{"formula": "Y2IrAu", "sg": "Fm-3m, No. 225", "xc": "r2SCAN meta-GGA", "elastic constant (C11) [GPa]": 167, "elastic constant (C12) [GPa]": 90.7, "elastic constant (C44) [GPa]": 37.1}
{"formula": "BaSbSe2F", "sg": "P-1", "xc": "r2SCAN+rVV10", "elastic constant (C44) [GPa]": 12.2, "elastic constant (C55) [GPa]": 14.1, "elastic constant (C66) [GPa]": 15.2, "elastic constant (C14) [GPa]": -1.5, "elastic constant (C15) [GPa]": 2.8, "elastic constant (C16) [GPa]": -0.1}
{"formula": "CaLa2Au", "sg": "Cmcm", "xc": "r2SCAN meta-GGA", "elastic constant (C11) [GPa]": 42.7, "elastic constant (C12) [GPa]": 17.1, "elastic constant (C13) [GPa]": 36.8, "elastic constant (C22) [GPa]": 42.8, "elastic constant (C23) [GPa]": 21.4, "elastic constant (C33) [GPa]": 51.0}
{"formula": "V5Mo7", "sg": "C2/m, No. 12", "xc": "r2SCAN meta-GGA", "elastic constant (C46) [GPa]": 0.5}
{"formula": "SrIr4Bi12", "sg": "Im-3", "xc": "r2SCAN+rVV10", "elastic constant (C11) [GPa]": 170, "elastic constant (C12) [GPa]": 45.5, "elastic constant (C44) [GPa]": 29.6}
{"formula": "Y3ScSe4", "sg": "Cmmm, No. 65", "xc": "r2SCAN meta-GGA", "elastic constant (C44) [GPa]": 19.3, "elastic constant (C55) [GPa]": 90.7, "elastic constant (C66) [GPa]": 18.7}
{"formula": "V3O4F2", "sg": "Pmn21, No. 31", "xc": "PBEsol+U", "elastic constant (C44) [GPa]": 163, "elastic constant (C55) [GPa]": 85.1, "elastic constant (C66) [GPa]": 81.8}
{"formula": "InNb3O9", "sg": "P21, No. 4", "xc": "r2SCAN meta-GGA", "elastic constant (C11) [GPa]": 213, "elastic constant (C12) [GPa]": 49.1, "elastic constant (C13) [GPa]": 58.3, "elastic constant (C22) [GPa]": 200, "elastic constant (C23) [GPa]": 24.3, "elastic constant (C33) [GPa]": 175}
{"formula": "CaYSb", "sg": "I4/mmm, No. 139", "xc": "r2SCAN+rVV10", "elastic constant (C11) [GPa]": 88.0, "elastic constant (C12) [GPa]": 30.8, "elastic constant (C13) [GPa]": 25.9, "elastic constant (C33) [GPa]": 145, "elastic constant (C44) [GPa]": 31.8, "elastic constant (C66) [GPa]": 51.8}
{"formula": "LaCu2Al10", "sg": "Fmmm, No. 69", "xc": "r2SCAN meta-GGA", "elastic constant (C44) [GPa]": 55.1, "elastic constant (C55) [GPa]": 36.9, "elastic constant (C66) [GPa]": 52.2}
{"formula": "Cu5Au2Zn", "sg": "I4/mmm, No. 139", "xc": "r2SCAN meta-GGA", "remark": "elastically unstable", "elastic constant (C11) [GPa]": 241, "elastic constant (C12) [GPa]": 63.1, "elastic constant (C13) [GPa]": 150, "elastic constant (C33) [GPa]": 176, "elastic constant (C44) [GPa]": 82.1, "elastic constant (C66) [GPa]": -5.1}
{"formula": "EuAuAl", "sg": "Pnma, No. 62", "xc": "r2SCAN meta-GGA", "elastic constant (C44) [GPa]": 41.5, "elastic constant (C55) [GPa]": 23.7, "elastic constant (C66) [GPa]": 23.5}
{"formula": "C24H27N3O8SZn", "sg": "P1, No. 1", "xc": "r2SCAN+rVV10", "elastic constant (C11) [GPa]": 26.6, "elastic constant (C12) [GPa]": 14.5, "elastic constant (C13) [GPa]": 10.3, "elastic constant (C22) [GPa]": 31.0, "elastic constant (C23) [GPa]": 27.4, "elastic constant (C33) [GPa]": 44.8}
{"formula": "LaRh4Ir2", "sg": "I4/mmm, No. 139", "xc": "r2SCAN meta-GGA", "elastic constant (C11) [GPa]": 293, "elastic constant (C12) [GPa]": 214, "elastic constant (C13) [GPa]": 150, "elastic constant (C33) [GPa]": 389, "elastic constant (C44) [GPa]": 81.7, "elastic constant (C66) [GPa]": 99.2}
{"formula": "Ni2Cu3Zn2", "sg": "P-1, No. 2", "xc": "r2SCAN meta-GGA", "elastic constant (C24) [GPa]": 10.3, "elastic constant (C25) [GPa]": 9.2, "elastic constant (C26) [GPa]": -35.6, "elastic constant (C34) [GPa]": -20.1, "elastic constant (C35) [GPa]": 18.2, "elastic constant (C36) [GPa]": 18.6}
{"formula": "Sc2IrIn", "sg": "P4/mmm, No. 123", "xc": "r2SCAN meta-GGA", "elastic constant (C11) [GPa]": 190, "elastic constant (C12) [GPa]": 41.2, "elastic constant (C13) [GPa]": 79.5, "elastic constant (C33) [GPa]": 125, "elastic constant (C44) [GPa]": 64.9, "elastic constant (C66) [GPa]": 54.5}